First-principles data

* (Al₀.₈₇₅Co₀.₁₂₅)₂O₃ (space group R3̄c), statistically disordered mixed crystal: r2SCAN meta-GGA mixing enthalpy 10.7 meV atom⁻¹, regular-solution interaction parameter 0.244 eV per shared site, volumetric mass density 4.30 g cm⁻³, volume in excess of the Vegard's law prediction 0.2 %
* PdTe₀.₂₅Sb₀.₇₅ (space group P6₃/mmc), statistically disordered mixed crystal: r2SCAN meta-GGA mixing enthalpy 3.4 meV atom⁻¹, regular-solution interaction parameter 0.036 eV per shared site, volumetric mass density 9.10 g cm⁻³, volume in excess of the Vegard's law prediction 0.2 %
* Sc₀.₇₅In₀.₂₅NbO₄ (space group P2/c), statistically disordered mixed crystal: r2SCAN meta-GGA mixing enthalpy 1.9 meV atom⁻¹, regular-solution interaction parameter 0.060 eV per shared site, volumetric mass density 5.16 g cm⁻³, volume in excess of the Vegard's law prediction 0.0 %
* NiRhGe (space group Pnma), random alloy: r2SCAN meta-GGA mixing enthalpy 1.3 meV atom⁻¹, regular-solution interaction parameter 0.008 eV per shared site, volumetric mass density 10.07 g cm⁻³, volume in excess of the Vegard's law prediction 1.4 %
* Sn₀.₁₂₁Zr₀.₈₇₉Se₂ (space group P3̄m1), statistically disordered mixed crystal: r2SCAN+rVV10 mixing enthalpy 20.3 meV atom⁻¹, regular-solution interaction parameter 0.571 eV per shared site, volumetric mass density 5.42 g cm⁻³, volume in excess of the Vegard's law prediction 0.4 %
* (V₀.₈₇₅Mn₀.₁₂₅)₂O₅ (space group Pmmn), statistically disordered mixed crystal: r2SCAN+rVV10 mixing enthalpy 4.5 meV atom⁻¹, regular-solution interaction parameter 0.146 eV per shared site, volumetric mass density 3.53 g cm⁻³
* AgAl₀.₂₅Ga₀.₇₅Se₂ (space group I4̄2d), statistically disordered mixed crystal: r2SCAN meta-GGA mixing enthalpy 0.6 meV atom⁻¹, regular-solution interaction parameter 0.013 eV per shared site, volumetric mass density 5.44 g cm⁻³, volume in excess of the Vegard's law prediction 0.0 %
* Lu₀.₉Bi₀.₁VO₄ (space group I4₁/a), statistically disordered mixed crystal: r2SCAN meta-GGA mixing enthalpy 2.4 meV atom⁻¹, regular-solution interaction parameter 0.163 eV per shared site, volumetric mass density 7.09 g cm⁻³, volume in excess of the Vegard's law prediction 0.0 %
* (V₀.₁₂₅Nb₀.₈₇₅)₂O₅ (space group C2/c), statistically disordered mixed crystal: r2SCAN meta-GGA mixing enthalpy 6.0 meV atom⁻¹, regular-solution interaction parameter 0.192 eV per shared site, volumetric mass density 5.11 g cm⁻³, volume in excess of the Vegard's law prediction 0.3 %
* CaMo₀.₅Mn₀.₅O₃ (space group Pnma), statistically disordered mixed crystal: r2SCAN+U mixing enthalpy -37.1 meV atom⁻¹, regular-solution interaction parameter -0.743 eV per shared site, net spin magnetization 0.00 Bohr magnetons per atom, volumetric mass density 4.67 g cm⁻³, volume in excess of the Vegard's law prediction 4.5 %
* (Co₀.₇₅Rh₀.₂₅)₂MnSn (space group Fm3̄m), statistically disordered mixed crystal: r2SCAN meta-GGA mixing enthalpy -0.2 meV atom⁻¹, regular-solution interaction parameter -0.002 eV per shared site, net spin magnetization 1.30 Bohr magnetons per atom, volumetric mass density 9.43 g cm⁻³, volume in excess of the Vegard's law prediction 0.9 %
* Zn0.5Ni0.5Cr2O4 (space group Fd-3m), random alloy: r2SCAN+U mixing enthalpy 0.8 meV atom⁻¹, regular-solution interaction parameter 0.021 eV per shared site, volumetric mass density 5.28 g cm⁻³, volume in excess of the Vegard's law prediction 0.1 %